| formula | symmetry | functional | volume by the RPA [Å³ per atom] |
|---|---|---|---|
| SrAg6Ge2 | P4/mmm | the RPA on the volume (on r2SCAN's orbitals) | 19.43 |